We ran DFT (r2SCAN) on Na2Pd3In [R-3m] and found that its energy above hull is 23 meV/atom, its cohesive energy is 3.18 eV/atom, its states at Fermi level is 0.34 per eV per atom, its unenhanced Sommerfeld coefficient is 4.86 mJ/(mol K²) and its density is 6.93 g/cm³. When Fe4Al3Si [P4/mmm] is calculated with DFT (r2SCAN), the energy above hull is 30 meV/atom, the cohesive energy is 4.49 eV/atom, the states at Fermi level is 0.38 per eV per atom, the unenhanced Sommerfeld coefficient is 7.20 mJ/(mol K²) and the density is 5.82 g/cm³. When CdV2S6 [C2/m] (on the lattice of MnV2S6) is calculated with PBEsol+DMFT, the electronic heat capacity coefficient γ is 11.601 mJ/(mol K²). We ran self-consistent phonons (a learned potential corrected by r²SCAN, on DFT's structure as the potential relaxed it when warm) on NaAg3Sc4S8 [R-3m] (temperature: 300) and found that its vibrational entropy at 300 K by SCPH in a potential corrected to r2SCAN is 536 J/(mol K), its temperature from which it is stable by SCPH in a potential corrected to r2SCAN is 0.0 K and its anharmonicity σ, without zero-point motion, at 300 K by SCPH in a potential corrected to r2SCAN is 0.32. When BaTiSe3 [P6_3/mmc] is calculated with r²SCAN+rVV10, the energy above hull is 5 meV/atom, the cohesive energy is 4.82 eV/atom, the states at Fermi level is 0.22 per eV per atom, the unenhanced Sommerfeld coefficient is 2.65 mJ/(mol K²) and the density is 5.46 g/cm³. When Ca8CoPt [Fm-3m] is calculated with PBEsol+DMFT, the electronic heat capacity coefficient γ is 20.57 mJ/(mol K²). When BaAuZn2Al [I4mm] is calculated with DFT (r2SCAN), the energy above hull is 97 meV/atom, the cohesive energy is 2.79 eV/atom, the states at Fermi level is 0.58 per eV per atom, the unenhanced Sommerfeld coefficient is 6.85 mJ/(mol K²), the density is 7.24 g/cm³ and the formation energy with spin-orbit coupling is -0.402 eV/atom. We ran DFT (r2SCAN) on MgZrPt [Pnma] and found that its energy above hull is 0.0 meV/atom, its cohesive energy is 5.22 eV/atom, its states at Fermi level is 0.54 per eV per atom, its unenhanced Sommerfeld coefficient is 3.81 mJ/(mol K²), its density is 8.96 g/cm³ and its formation energy with spin-orbit coupling is -0.857 eV/atom. When Ba2Pd4InSn3 [P-4m2] is calculated with DFT (r2SCAN), the energy above hull is 1 meV/atom, the cohesive energy is 4.01 eV/atom, the states at Fermi level is 0.66 per eV per atom, the unenhanced Sommerfeld coefficient is 15.5 mJ/(mol K²), the density is 7.93 g/cm³ and the formation energy with spin-orbit coupling is -0.736 eV/atom. We ran r²SCAN+U on AgCo2F6 [P-1] and found that its isochoric heat capacity (50 K) is 41.4 J/(mol K), its isochoric heat capacity (100 K) is 102.6 J/(mol K), its isochoric heat capacity (200 K) is 171.9 J/(mol K), its isochoric heat capacity (298 K) is 197.1 J/(mol K), its isochoric heat capacity (600 K) is 216.9 J/(mol K) and its isochoric heat capacity (1000 K) is 221.4 J/(mol K). We ran PET-MAD, harmonic, on a structure that the potential relaxed and DFT didn't on YHf3N5 [Cmcm] and found that its ratio of the lowest phonon gap's upper edge to its lower (1 if there is no gap) by a learned potential is 1, its zero-point energy by a learned potential is 63.7 meV per atom and its vibrational entropy at 298 K by a learned potential is 186.3 J/(mol K). We ran DFT (r2SCAN) on Co2Rh3 [C2/m] and found that its energy above hull is 57 meV/atom, its cohesive energy is 5.12 eV/atom, its states at Fermi level is 1.12 per eV per atom, its unenhanced Sommerfeld coefficient is 13.15 mJ/(mol K²) and its density is 11.02 g/cm³.